DFT results

| Compound | Space group | Theory | Result |
|---|---|---|---|
| Y6IrGe2 | #189 | DFT-r2SCAN | field gradient Vzz (Ge) 1.81 ×10²¹ V/m²; field gradient's asymmetry (Ge) 0.00; quadrupole coupling size (Ge) 8.59 MHz; highest NQR line (Ge) 1.43 MHz |
| V2Cr4Zn3C3 | C2/c | DFT-r2SCAN | field gradient Vzz (V) 0.65 ×10²¹ V/m²; field gradient's asymmetry (V) 0.79; quadrupole coupling size (V) 0.813 MHz; highest NQR line (V) 0.163 MHz |
| MoIrPt2 | Pmm2 | DFT-r2SCAN | field gradient Vzz (Mo) 4.50 ×10²¹ V/m²; quadrupole coupling size (Mo) 2.40 MHz; highest NQR line (Mo) 0.683 MHz |
| VFe2 | I4/mmm | DFT-r2SCAN | field gradient Vzz (V) 0.35 ×10²¹ V/m²; field gradient's asymmetry (V) 0.00; quadrupole coupling size (V) 0.439 MHz; highest NQR line (V) 0.094 MHz; field gradient Vzz (Fe) -2.02 ×10²¹ V/m²; field gradient's asymmetry (Fe) 0.00 |
| Tl2SrPaBr8 | #10 | r2SCAN+rVV10 | field gradient Vzz (Tl) 16.3 ×10²¹ V/m²; field gradient's asymmetry (Tl) 0.04; field gradient Vzz (Sr) -6.19 ×10²¹ V/m²; field gradient's asymmetry (Sr) 0.73; quadrupole coupling size (Sr) 45.6 MHz; highest NQR line (Sr) 7.26 MHz |
| Ta4V2Si5 | #72 | DFT-r2SCAN | field gradient Vzz (V) 4.66 ×10²¹ V/m²; field gradient's asymmetry (V) 0.99; quadrupole coupling size (V) 5.86 MHz; highest NQR line (V) 1.12 MHz |
| Ra(OH)At·4H2O | P-1 | r2SCAN+rVV10 | field gradient Vzz (Ra) 20.5 ×10²¹ V/m²; field gradient's asymmetry (Ra) 0.20; field gradient Vzz (At) 10.1 ×10²¹ V/m²; field gradient's asymmetry (At) 0.66 |
| Sc2GaC | #194 | DFT-r2SCAN | field gradient Vzz (Sc) 0.92 ×10²¹ V/m²; field gradient's asymmetry (Sc) 0.00; quadrupole coupling size (Sc) 4.90 MHz; highest NQR line (Sc) 1.05 MHz; field gradient Vzz (Ga) -20.3 ×10²¹ V/m²; field gradient's asymmetry (Ga) 0.00 |
| BaCu6P4 | I4/mmm | DFT-r2SCAN | field gradient Vzz (Ba) -4.67 ×10²¹ V/m²; field gradient's asymmetry (Ba) 0.00; quadrupole coupling size (Ba) 26.6 MHz; highest NQR line (Ba) 13.3 MHz |
| Rh2FeSn | #139 | DFT-r2SCAN | field gradient Vzz (Rh) 1.70 ×10²¹ V/m²; field gradient's asymmetry (Rh) 0.00; field gradient Vzz (Fe) -1.28 ×10²¹ V/m²; field gradient's asymmetry (Fe) 0.00; field gradient Vzz (Sn) -2.82 ×10²¹ V/m²; field gradient's asymmetry (Sn) 0.00 |
| YAg4 | #87 | DFT-r2SCAN | field gradient Vzz (Y) -3.64 ×10²¹ V/m²; field gradient's asymmetry (Y) 0.00; field gradient Vzz (Ag) -4.83 ×10²¹ V/m²; field gradient's asymmetry (Ag) 0.30 |
| La6Ir3Pd | P21/m | DFT-r2SCAN | field gradient Vzz (Pd) -4.79 ×10²¹ V/m²; field gradient's asymmetry (Pd) 0.17; quadrupole coupling size (Pd) 76.4 MHz; highest NQR line (Pd) 22.8 MHz |
| La4GeAsN | #63 | r2SCAN+rVV10 | field gradient Vzz (Ge) -4.62 ×10²¹ V/m²; field gradient's asymmetry (Ge) 0.29; quadrupole coupling size (Ge) 21.9 MHz; highest NQR line (Ge) 3.62 MHz; field gradient Vzz (As) -5.90 ×10²¹ V/m²; field gradient's asymmetry (As) 0.55 |
| La2AcO4Br | #123 | DFT-r2SCAN | field gradient Vzz (La) 22.1 ×10²¹ V/m²; field gradient's asymmetry (La) 0.00; quadrupole coupling size (La) 110 MHz; highest NQR line (La) 23.6 MHz; field gradient Vzz (Ac) -14.1 ×10²¹ V/m²; field gradient's asymmetry (Ac) 0.00 |
| NaNp5S8 | #82 | DFT-r2SCAN | field gradient Vzz (Na) 0.52 ×10²¹ V/m²; field gradient's asymmetry (Na) 0.12; quadrupole coupling size (Na) 1.30 MHz; highest NQR line (Na) 0.651 MHz |
| SrY2Ag2 | #127 | DFT-r2SCAN | field gradient Vzz (Ag) -7.99 ×10²¹ V/m²; field gradient's asymmetry (Ag) 0.42 |
| W5N6 | P63/mcm | DFT-r2SCAN | field gradient Vzz (N) -1.37 ×10²¹ V/m²; field gradient's asymmetry (N) 0.58; quadrupole coupling size (N) 0.678 MHz; highest NQR line (N) 0.606 MHz |
| CaPb3Cl4F4 | P4mm | DFT-r2SCAN | field gradient Vzz (Ca) 1.16 ×10²¹ V/m²; field gradient's asymmetry (Ca) 0.00; quadrupole coupling size (Ca) 1.15 MHz; highest NQR line (Ca) 0.246 MHz |
| SmCrGe3 | #194 | DFT-r2SCAN | field gradient Vzz (Cr) -1.71 ×10²¹ V/m²; field gradient's asymmetry (Cr) 0.00; quadrupole coupling size (Cr) 6.22 MHz; highest NQR line (Cr) 3.11 MHz; field gradient Vzz (Ge) -1.77 ×10²¹ V/m²; field gradient's asymmetry (Ge) 0.13 |
| Y2PdPt | #11 | DFT-r2SCAN | field gradient Vzz (Pd) -6.39 ×10²¹ V/m²; field gradient's asymmetry (Pd) 0.40; quadrupole coupling size (Pd) 102 MHz; highest NQR line (Pd) 29.7 MHz |
| LaYPd4Sn2 | P-6m2 | DFT-r2SCAN | field gradient Vzz (La) -6.61 ×10²¹ V/m²; field gradient's asymmetry (La) 0.00; quadrupole coupling size (La) 32.9 MHz; highest NQR line (La) 7.06 MHz; field gradient Vzz (Y) -3.75 ×10²¹ V/m²; field gradient's asymmetry (Y) 0.00 |
| Ca2Te3O8 | #15 | DFT-r2SCAN | field gradient Vzz (Ca) 1.56 ×10²¹ V/m²; field gradient's asymmetry (Ca) 0.99; quadrupole coupling size (Ca) 1.54 MHz; highest NQR line (Ca) 0.295 MHz |
| La2AcGaN4 | #63 | DFT-r2SCAN | field gradient Vzz (La) 1.79 ×10²¹ V/m²; field gradient's asymmetry (La) 0.66; quadrupole coupling size (La) 8.91 MHz; highest NQR line (La) 1.82 MHz; field gradient Vzz (Ga) -8.74 ×10²¹ V/m²; field gradient's asymmetry (Ga) 0.66 |
| Y3Ni2Si4 | #12 | DFT-r2SCAN | field gradient Vzz (Ni) 2.09 ×10²¹ V/m²; field gradient's asymmetry (Ni) 0.38; quadrupole coupling size (Ni) 8.19 MHz; highest NQR line (Ni) 4.19 MHz |